Li2Mo3Ir15 intermetallic in R-3m, rhombohedral by PBEsol → unit-cell volume (hexagonal axes, Z = 3) 835.2 Å³